Calculated properties

According to DFT (r2SCAN), Ga2NSb [Pmc21, orthorhombic] (+2.4% [100] uniaxial strain) has a min. optical phonon freq. at Γ (imag. as negative) of 47.48 cm⁻¹.
According to DFT (r2SCAN), Ga2NAs [P3m1, trigonal] (+1.5% (11-20) biaxial strain, out-of-plane dimension fixed) has a min. optical phonon freq. at Γ (imag. as negative) of 55.04 cm⁻¹.
At the hybrid DFT (HSE06) level, AcSBr [P4/nmm, tetragonal] shows a min. optical phonon freq. at Γ (imag. as negative) of 60.00 cm⁻¹.
According to DFT (PBEsol), PtZnSi [P4/nmm] has a min. optical phonon freq. at Γ (imag. as negative) of 79.96 cm⁻¹, a phonon-induced electrical resistivity parallel to the basal plane at 300 K of 15.59 μΩ·cm, a ρc (phonon-limited, 300 K) of 24.56 μΩ·cm, a λ of 0.837 and an electronic mean free path ℓ at 300 K of 5.886 nm.
According to DFT (PBEsol), intermetallic MgNb2Rh3 [P4/mmm, tetragonal] has a min. optical phonon freq. at Γ (imag. as negative) of 85.99 cm⁻¹.
According to PET-OMAD-S (machine-learned potential), ordered In0.75Ga0.25As0.25P0.25Sb0.5 [Cm, monoclinic] (-1.5% isotropic strain within the (001) plane) has a min. optical phonon freq. at Γ (imag. as negative) of 32.11 cm⁻¹.
At the DFT (PBEsol) level, TlSe-type InGaTe2 [I4/mcm] (-1% biaxial strain in the (110) plane) (remark: doubtful) shows a min. optical phonon freq. at Γ (imag. as negative) of -41.52 cm⁻¹.
According to DFT (PBEsol), LaScSe2 (lanthanum scandium selenide) [R3m, rhombohedral] has a min. optical phonon freq. at Γ (imag. as negative) of 122.8 cm⁻¹, a phonon-induced electrical resistivity parallel to the basal plane at 300 K of 27.87 μΩ·cm, a ρc (phonon-limited, 300 K) of 55.45 μΩ·cm, a λ of 0.184 and an electronic mean free path ℓ at 300 K of 10.46 nm.
At the MACE-MPA-0 (machine-learned potential) level, SrS4 [P2/m] (remark: doubtful) shows a min. optical phonon freq. at Γ (imag. as negative) of 32.31 cm⁻¹.
According to PET-OMat-S+D3(BJ) (machine-learned potential), arsenic triselenide [C2/m, monoclinic] (+3% [100] uniaxial strain) has a min. optical phonon freq. at Γ (imag. as negative) of 52.66 cm⁻¹.
At the PET-MAD-S 1.6 (machine-learned potential) level, ordered ZrTiSi0.25Ge0.75 [I4mm, tetragonal] shows a min. optical phonon freq. at Γ (imag. as negative) of 80.34 cm⁻¹.
At the DFT (r2SCAN) level, ordered Na0.5Li1.5BeS2 [Cm, monoclinic] (under 8 GPa) shows a min. optical phonon freq. at Γ (imag. as negative) of 155.9 cm⁻¹.
At the hybrid DFT (HSE06) level, TiBiS2 (titanium bismuth sulfide) [P-6m2, hexagonal] (under +3.6% shear between [11-20] and [0001]) shows a min. optical phonon freq. at Γ (imag. as negative) of 44.98 cm⁻¹.
According to PET-OMat-S (machine-learned potential), CaLaIrPt [Amm2] has a min. optical phonon freq. at Γ (imag. as negative) of 63.45 cm⁻¹.
According to MACE-MPA-0 (machine-learned potential), Ta2CO [P3m1, trigonal] has a min. optical phonon freq. at Γ (imag. as negative) of 69.81 cm⁻¹.
At the r²SCAN+D3(BJ) level, BF2 [P21/c, monoclinic] (under 1 GPa) shows a min. optical phonon freq. at Γ (imag. as negative) of 44.65 cm⁻¹.